trigonal Bi3SeCl7 (P3m1) was studied in r²SCAN+rVV10, where its density of states effective mass for electrons equals 0.85 m_e, its effective density of states in the conduction band at 300 K equals 2e+19 cm^-3, its energy difference between the first and second conduction bands equals 0.55 eV, its hole mass equals 5.0 m_e, its hole DOS effective mass equals 7.6 m_e and its valence band effective density of states N_v at 300 K equals 5.2e+20 cm^-3.
Within r2SCAN meta-GGA, triclinic SrBi2B4O10 (P-1) is found to have an ε_inf of 3.59, an ionic contribution to the dielectric constant of 9.25, an index of refraction of 1.89, an optical anisotropy Δn of 0.089, a below-bandgap Fresnel reflectance of 0.096 and an electronic polarizability α_e of 23.2 Å³ per formula unit.
Within r²SCAN+U, orthorhombic SnVO4 (Cmmm) is found to have an O 2p orbital occupancy per atom of 5.0 and a barycentre of the filled part of the O 2p band referenced to the valence band edge E_v of -3.46 eV.
Within r²SCAN with spin–orbit coupling, monoclinic Sr2AcPaN4 (P2/m) is found to have a VB spin splitting of 0.00 meV, a valence-band spin-splitting coefficient α of 0.00 eV Å, a conduction-band spin splitting of 0.00 meV and a coefficient α of the linear-in-k spin splitting in the conduction band of 0.00 eV Å.
A neutral Zn vacancy in La3Rh7Zn2 (R-3m) (Zn-rich) was studied in r2SCAN meta-GGA, where its formation energy E_f equals 1.84 eV.
CaOCl (C2/m) was studied in optB88-vdW, where its direction-averaged hole mass m_h (harmonic mean) equals 2.563 m_e.
Within r2SCAN meta-GGA, tetragonal EuRu2GeAs (I4mm) is found to have a saturation magnetization of 0.86 T and a Fermi-level spin polarization of 42 %.
Within r²SCAN+rVV10 with HSE06 band edges, cubic boron nitride (110) with a hexagonal hafnium(10-10) overlayer (remark: this method failed a lab check: a barrier's change between two metals on one substrate) is found to have an electron barrier height of 2.98 eV and a hole barrier height of 2.81 eV.
monoclinic Zr2Cr2Si2C (C2/m) was studied in r2SCAN meta-GGA, where its magnitude of C_Q(Cr) equals 13.2 MHz, its highest Cr NQR frequency equals 7.45 MHz, its silicon electric field gradient (V_zz) equals 2.63 ×10²¹ V/m², its asymmetry parameter of the electric field gradient at Si equals 0.37, its carbon electric field gradient (V_zz) equals -2.90 ×10²¹ V/m² and its asymmetry parameter of the electric field gradient at C equals 0.45.
Within HSE06 hybrid DFT, monoclinic K2HgPu3O12 (C2/m) is found to have a calculated VBM–CBM gap of 2.70 eV.
Within vdW-DF-cx, orthorhombic Sc4CoNi3 (Pmm2) is found to have a density of states N(E) averaged over approximately E_F ± 0.2 eV of 0.809 states/eV per atom.
Within r2SCAN meta-GGA, tetragonal Sr3SiO5 (P4/ncc) is found to have a K_0 of 64 GPa.
Within r2SCAN meta-GGA, V6FeGe (Pm-3) is found to have a heat of formation of -0.21 eV per atom.
Electrons as charge carriers in orthorhombic MgB4 (Pnma) was studied in PBEsol on HSE06 bands (remark: The mobility isn't shown to be converged with the carriers' mesh of wavevectors; The power factor isn't converged with the carriers' mesh of wavevectors), where its 300 K charge-carrier drift mobility parallel to the a-axis equals 29 cm²/Vs, its b-axis drift mobility (300 K) equals 170 cm²/Vs and its 300 K charge-carrier drift mobility parallel to the c-axis equals 80 cm²/Vs.
Within PET-MAD-S 1.6+D3(BJ) (machine-learned potential), ZnSeF (C2) is found to have a cell volume per atom of 20.0 Å3/atom.
Within r²SCAN+rVV10, amorphous Si95B5 oxynitride with 5% N (remark: a learned potential made the glass; the cells have voids) is found to have a Cahill-Pohl lower limit to the thermal conductivity at 300 K of 1.1 W/mK, a Cahill–Pohl κ_min in the high-temperature limit of 1.3 W/mK, a v_L of 6.20 km/s and a transverse sound speed c_T of 3.65 km/s.
Within r2SCAN meta-GGA, Rh13Pt3 (Amm2) is found to have a cell volume per atom of 14.0 Å3/atom.
Within the study of doping limits (r²SCAN, against HSE06's band edges), trigonal Hf2(CN2)N2 (P-3m1) is found to have a p-type pinning level E_pin − E_VBM of 0.69 eV, an n-type doping limit below the CBM of 0.56 eV and a larger of the doping-limit offsets E_C − E_lim(n) and E_lim(p) − E_V of 0.69 eV.
hexagonal TaAu2 (P6_3/mmc) was studied in DFT-LDA (remark: doubtful: it includes the strain energy of another functional's geometry), where its heat of formation equals 0.07 eV per atom.
Within r2SCAN meta-GGA, KZn(HPO4)(H2PO4)·H2O (P-1) is found to have a m_h at 2° to [001] of 5.2 m_e and a hole effective mass at 16° from [1−10] of 27 m_e.
NbP2S6 (P1) was studied in HSE06 hybrid DFT, where its calculated monolayer energy gap equals 1.53 eV.
A dilute Cu solute in Ti3NbC3N (Pm-3m) was studied in r2SCAN meta-GGA, where its Cu solution enthalpy equals 2.74 eV, its solution enthalpy ΔH_sol of Cu at the solid solubility limit equals 2.74 eV, its ΔV_rel(Cu) equals 9.7 Å3 and its heat of solution at saturation minus that from the element equals 0.00 eV.
Within r2SCAN meta-GGA, rhombohedral BaPb3 (R-3m) (+1.5% axial strain in the [0001] direction) is found to have a cell volume per atom of 34.6 Å3/atom.
Mo3Se3I (R-3) was studied in r2SCAN meta-GGA, where its calculated E_gap with SO coupling equals 0.00 eV.
monoclinic LaHf4Mo2 (C2/m) was studied in r2SCAN meta-GGA, where its crystallographic density D_x equals 11.33 g cm⁻³, its E_hull (compound itself excluded from the hull) equals 69 meV per atom, its energy of cohesion equals 5.81 eV per atom and its DOS at the Fermi level equals 0.93 per eV per atom.
orthorhombic Ti2MoAlN2 (Imm2) (pressure: 16 GPa) was studied in DFT (PBEsol) (remark: without LO-TO splitting), where its top zone-centre optical mode equals 730 1/cm.
Within PET-OMat-S (machine-learned potential), hexagonal BaSe (P6_3mc) (remark: doubtful: the cell is unstable against strain in DFT) is found to have an elastic modulus C11 of 24.52 GPa, an elastic modulus C12 of 46.84 GPa, an elastic modulus C13 of 5.55 GPa, an elastic modulus C33 of 31.32 GPa and an elastic modulus C44 of 7.07 GPa.
Within r²SCAN+rVV10, tetragonal HgZnSn2As4 (I-4) is found to have a calculated VBM–CBM gap of 0.00 eV.
orthorhombic Cs2BeHfTe4 (Fddd) was studied in r²SCAN+rVV10, where its magnitude of C_Q(Be) equals 0.085 MHz, its highest Be NQR frequency equals 0.043 MHz, its hafnium electric field gradient (V_zz) equals -5.73 ×10²¹ V/m², its asymmetry parameter of the electric field gradient at Hf equals 0.54, its magnitude of C_Q(Hf) equals 467 MHz and its highest Hf NQR frequency equals 97.0 MHz.
As measured, HfB2 (P6/mmm) has a resistivity of 8.8 μΩ cm (hexagonal, 298 K) and a resistivity of 10 μΩ cm. AlB2-type HfB2 was studied in r2SCAN meta-GGA, where its a-axis resistivity at 300 K equals 4.8 uOhm cm and its electrical resistivity along the c axis at 300 K equals 5.8 uOhm cm.
The (001) facet of keutschite (AgCu2AsS4) (half a plane of Cu termination above 2 S, from the bulk band edges) was studied in r2SCAN meta-GGA, where its valence band maximum below the vacuum level equals 4.99 eV.
orthorhombic Zr2Au3 (Cmcm) (non-spin-polarized) was studied in r2SCAN meta-GGA, where its crystallographic density D_x equals 13.33 g cm⁻³, its energy of cohesion equals 4.91 eV per atom and its DOS at the Fermi level equals 0.748 per eV per atom.